Compound & Symmetry & System & Functional & Remark & Lattice thermal conductivity along the most conductive direction at 300 K (BTE, r2SCAN+U) [W/m-K] & Average lattice thermal conductivity of the isotopically pure crystal at 300 K (BTE, r2SCAN+U) [W/m-K] & BTE-calculated LTC along the a axis at 300 K using r2SCAN+U [W/m-K] & Lattice contribution to the thermal conductivity along b at 300 K (Peierls–Boltzmann equation, r2SCAN with a Hubbard U correction) [W/m-K] & c-axis lattice thermal conductivity at 300 K from the Boltzmann transport equation with r2SCAN+U [W/m-K] \\
\hline
NbCo$_3$La$_5$O$_{13}$ & P2$_1$ & temperature: 300 & r2SCAN+U & without scattering by spins & 2.46 & 2.19 & 2.18 & 1.96 & 2.45 \\